* CeCuIn (P-62m): r2SCAN number of electrons in occupied 5d states per Ce atom 2.3, occupied Ce 5d band center relative to the Fermi level -2.00 eV, number of electrons in occupied 4f states per Ce atom 1.2, occupied Ce 4f band center relative to the Fermi level -0.29 eV, number of electrons in occupied 3d states per Cu atom 9.7, occupied Cu 3d band center relative to the Fermi level -3.22 eV
* HfYSr2O6 (P21/c, No. 14): r2SCAN number of electrons in occupied 4d states per Y atom 1.2, occupied Y 4d band center relative to the Fermi level -2.02 eV, number of electrons in occupied 5d states per Hf atom 1.7, occupied Hf 5d band center relative to the Fermi level -2.44 eV, number of electrons in occupied 2p states per O atom 5.0, occupied O 2p band center relative to the Fermi level -1.41 eV
* IrLaO4 (P21/c, No. 14): r2SCAN number of electrons in occupied 5d states per La atom 1.1, occupied La 5d band center relative to the Fermi level -3.87 eV, number of electrons in occupied 4f states per La atom 0.2, occupied La 4f band center relative to the Fermi level -2.76 eV, number of electrons in occupied 5d states per Ir atom 6.4, occupied Ir 5d band center relative to the Fermi level -4.39 eV
* MoIrSi (Pnma): r2SCAN number of electrons in occupied 4d states per Mo atom 5.3, occupied Mo 4d band center relative to the Fermi level -2.75 eV, number of electrons in occupied 5d states per Ir atom 8.0, occupied Ir 5d band center relative to the Fermi level -4.03 eV, number of electrons in occupied 3p states per Si atom 2.8, occupied Si 3p band center relative to the Fermi level -4.88 eV
* La3N2S (P-3m1, No. 164): r2SCAN number of electrons in occupied 3p states per S atom 4.6, occupied S 3p band center relative to the Fermi level -4.08 eV
* BaSb2F8 (C2/m, No. 12): r2SCAN+rVV10 number of electrons in occupied 2p states per F atom 5.7, centre of gravity of the occupied F 2p states with respect to the top of the valence band -3.43 eV
* Co2YSiP (I4mm, No. 107): r2SCAN number of electrons in occupied 3p states per P atom 3.7, occupied P 3p band center relative to the Fermi level -4.91 eV
* In7Se10 (R32): r2SCAN+rVV10 number of electrons in occupied 5s states per In atom 1.0, centre of gravity of the occupied In 5s states with respect to the top of the valence band -5.74 eV, number of electrons in occupied 5p states per In atom 1.6, number of electrons in occupied 4p states per Se atom 4.5, centre of gravity of the occupied Se 4p states with respect to the top of the valence band -2.23 eV
* SnIn3S6 (P21/m, No. 11): r2SCAN+rVV10 number of electrons in occupied 5s states per In atom 0.9, occupied In 5s band center relative to the Fermi level -6.38 eV, number of electrons in occupied 5p states per In atom 1.5, number of electrons in occupied 5s states per Sn atom 1.6, occupied Sn 5s band center relative to the Fermi level -6.17 eV, number of electrons in occupied 5p states per Sn atom 1.8
* Sn3TiO8 (Immm, No. 71): r2SCAN number of electrons in occupied 2p states per O atom 5.0, centre of gravity of the occupied O 2p states with respect to the top of the valence band -2.53 eV
* Ga2CuLa (Cmmm, No. 65): r2SCAN number of electrons in occupied 5d states per La atom 2.1, occupied La 5d band center relative to the Fermi level -2.02 eV, number of electrons in occupied 4f states per La atom 0.1, occupied La 4f band center relative to the Fermi level -1.52 eV, number of electrons in occupied 3d states per Cu atom 9.7, occupied Cu 3d band center relative to the Fermi level -3.38 eV
* La8P3Se4F (R-3m, No. 166): r2SCAN+rVV10 number of electrons in occupied 5d states per La atom 1.9, occupied La 5d band center relative to the Fermi level -2.79 eV, number of electrons in occupied 4f states per La atom 0.2, occupied La 4f band center relative to the Fermi level -2.30 eV, number of electrons in occupied 3p states per P atom 3.7, occupied P 3p band center relative to the Fermi level -2.77 eV
* cubic NiLaO3: r2SCAN+U number of electrons in occupied 2p states per O atom 4.9, occupied O 2p band center relative to the Fermi level -3.07 eV
* CuNiLaSi2 (I-4m2, No. 119): r2SCAN number of electrons in occupied 5d states per La atom 2.4, occupied La 5d band center relative to the Fermi level -2.76 eV, number of electrons in occupied 4f states per La atom 0.2, occupied La 4f band center relative to the Fermi level -2.12 eV, number of electrons in occupied 3d states per Ni atom 8.9, occupied Ni 3d band center relative to the Fermi level -1.89 eV
* Pt3GeBi2 (Cmcm, No. 63): r2SCAN number of electrons in occupied 5d states per Pt atom 9.0, occupied Pt 5d band center relative to the Fermi level -3.54 eV, number of electrons in occupied 4s states per Ge atom 1.5, occupied Ge 4s band center relative to the Fermi level -9.24 eV, number of electrons in occupied 4p states per Ge atom 2.7, occupied Ge 4p band center relative to the Fermi level -4.38 eV
* Nd3Si2O8Cl (Pnma, No. 62): r2SCAN number of electrons in occupied 5d states per Nd atom 1.2, centre of gravity of the occupied Nd 5d states with respect to the top of the valence band -2.78 eV, number of electrons in occupied 3p states per Si atom 0.9, centre of gravity of the occupied Si 3p states with respect to the top of the valence band -3.75 eV, number of electrons in occupied 2p states per O atom 5.0, centre of gravity of the occupied O 2p states with respect to the top of the valence band -2.16 eV